{"compound": "SrMgZnN2", "space_group": "P-3m1", "method": "hybrid DFT (HSE06)", "theoretical min. direct gap [eV]": 2.00}
{"compound": "C13H12O3", "space_group": "P21", "method": "hybrid DFT (HSE06)", "theoretical min. direct gap [eV]": 3.83, "theoretical band-gap energy (incl. SOC) [eV]": 3.76}
{"compound": "CaSnSe2", "space_group": "I41/amd", "method": "hybrid DFT (HSE06)", "theoretical min. direct gap [eV]": 0.96, "theoretical band-gap energy (incl. SOC) [eV]": 0.85}
{"compound": "NaTlTcBr6", "space_group": "P-31c", "method": "hybrid DFT (HSE06)", "theoretical min. direct gap [eV]": 1.97}